{"compound": "Mg2RhGa3", "space_group": "C2/c, #15", "method": "r2SCAN meta-GGA", "reflectance at 450 nm [%]": 60, "reflectance at 550 nm [%]": 58, "reflectance at 633 nm [%]": 59, "reflectance at 650 nm [%]": 59}
{"compound": "W2MoMnB4", "space_group": "Pmm2, #25", "method": "r2SCAN meta-GGA", "reflectance at 450 nm [%]": 52, "reflectance at 550 nm [%]": 55, "reflectance at 633 nm [%]": 57, "reflectance at 650 nm [%]": 57}
{"compound": "Ti6Rh7Ga16", "space_group": "Fm-3m, #225", "method": "r2SCAN meta-GGA", "reflectance at 450 nm [%]": 45, "reflectance at 550 nm [%]": 58, "reflectance at 633 nm [%]": 61, "reflectance at 650 nm [%]": 61}
{"compound": "Sb2Se", "space_group": "P-3m1, #164", "method": "r²SCAN+rVV10", "reflectance at 450 nm [%]": 63, "reflectance at 550 nm [%]": 61, "reflectance at 633 nm [%]": 60, "reflectance at 650 nm [%]": 60}